Simulation summary

Q: What does r²SCAN+rVV10 give for ZnGa₁₂As₂Te₁₃ (#8)?
A: The conventional cell volume is 1632 Å³ and the number of formula units Z is 2.

Q: What does SCAN give for the titanium indium nitride Ti₃InN (#47)?
A: The conventional cell volume is 74.48 Å³ and the number of formula units Z is 1.

Task: estimate the PET-OMat-S (machine-learned potential) result for HfZr3N4 (Pm-3m).
Answer: conventional cell volume 96.08 Å³, number of atoms in the cell 8 and volume per atom 12.01 Å³

Q: What does DFT (PBEsol) give for LiLa₂AuO₂S₂ (#115)?
A: The conventional cell volume is 139.1 Å³ and the number of formula units Z is 1.

Task: estimate the DFT (PBE) result for C15 TmAl₂.
Answer: conventional cell volume 474.0 Å³ and number of formula units Z 8

Q: What does r2SCAN meta-GGA give for Ti₂AsN (#194)?
A: The conventional cell volume is 102.6 Å³ and the number of atoms in the cell is 8.

Q: What does DFT (PBEsol) give for Zr3Tl (Pm-3n)?
A: The conventional cell volume (8 atoms) is 174.2 Å³ and the volume per atom is 21.77 Å³.

Task: estimate the DFT (PBE) result for the barium holmium palladium oxide BaHo₂PdO₅ (#127).
Answer: conventional cell volume 251.6 Å³ and number of formula units Z 2

Q: What does DFT (PBE) give for MgCdCo4O6 (Cm) (remark: not the ground state)?
A: The conventional cell volume is 303.8 Å³ and the number of formula units Z is 2.

Task: estimate the MACE-MPA-0 (machine-learned potential) result for InYAl4N6 (Cm).
Answer: conventional cell volume 302.6 Å³ and number of formula units Z 2

Q: What does PET-OMat-S (machine-learned potential) give for B20 manganese silicide?
A: The conventional cell volume (Z = 4) is 92.44 Å³.

Task: estimate the r²SCAN+rVV10 result for La2YMgO5Cl (Pcca).
Answer: conventional cell volume (40 atoms) 612.0 Å³

Q: What does PET-MAD-S 1.6 (machine-learned potential) give for intermetallic Sc₄La (#87)?
A: The conventional cell volume (10 atoms) is 272.7 Å³ and the volume per atom is 27.27 Å³.

Task: estimate the PET-OMAD-S (machine-learned potential) result for the yttrium tantalum vanadium oxide Y₂TaVO₈ (#119).
Answer: conventional cell volume 331.1 Å³ and number of formula units Z 2

Q: What does r²SCAN+U give for perovskite YTiO₃ (#62)?
A: The conventional cell volume (Z = 4) is 232.4 Å³ and the volume per atom is 11.62 Å³.

Task: estimate the r²SCAN+rVV10 result for the gallium tantalum oxide GaTaO₃ (#148).
Answer: conventional cell volume (hexagonal axes, 30 atoms) 473.4 Å³

Task: estimate the r2SCAN meta-GGA result for the zirconium nickel silicide ZrNiSi (#62).
Answer: conventional cell volume (12 atoms) 178.2 Å³

Q: What does PET-OMat-S (machine-learned potential) give for In2As3Al3N8 (Pm)?
A: The conventional cell volume (Z = 1) is 213.4 Å³.

Q: What does r²SCAN+rVV10 give for Ba3HBr5 (Amm2)?
A: The conventional cell volume is 549.9 Å³ and the number of atoms in the cell is 18.

Q: What does DFT (PBEsol) give for intermetallic CuAu₂Sn₄ (#2)?
A: The conventional cell volume (Z = 1) is 153.9 Å³.

Q: What does optB88-vdW give for YSeI (#59)?
A: The conventional cell volume (6 atoms) is 211.5 Å³.

Task: estimate the MS-B86bl result for intermetallic Ta₇W (#115).
Answer: conventional cell volume 143.4 Å³ and number of formula units Z 1

Task: estimate the r2SCAN meta-GGA result for In2IrO5 (Cc).
Answer: conventional cell volume (96 atoms) 1167 Å³

Q: What does EAM (force field) give for intermetallic Pt₆AgAu (#123)?
A: The conventional cell volume is 122.3 Å³ and the number of formula units Z is 1.